Crystal & Space group & Method & Remark & Result \\
\hline
SrAgP & P6₃/mmc & HSE06+SOC & - & intrinsic thermopower at 600 K 392 uV/K; intrinsic thermopower at 900 K 274 uV/K \\
melt-quenched amorphous Co₆₄B₂₇P₉ & - & DFT-r2SCAN & a learned potential made the glass & density d 7.73 g/cm^3 \\
LaHf2Ni9 & R-3m & DFT-r2SCAN & metallic, and in good metals electrons carry most of the heat & B/G ratio 2.49; P-wave velocity VP 5.02 km s⁻¹; vt 2.57 km s⁻¹; vm 2.88 km s⁻¹; Debye temperature TD 359 K; lower limit of lattice thermal conductivity 0.99 W/m·K \\
titanium aluminide (TiAl) & Cmcm & DFT-r2SCAN & - & R at λ = 450 nm 49 %; R at λ = 550 nm 49 %; R at λ = 633 nm 49 %; R at λ = 650 nm 49 % \\